Calculated properties

At the DFT-r2SCAN level, the (112) surface of Y2Co2Cu (Immm, #71) shows a surface energy of 1.38 J/m².
At the DFT (LDA) level, the (110) surface of TiRhAs (F-43m, #216) (thickness t = 8.2 Å) (remark: doubtful: it includes the strain energy of another functional's geometry) shows a surface energy of 2.05 J/m².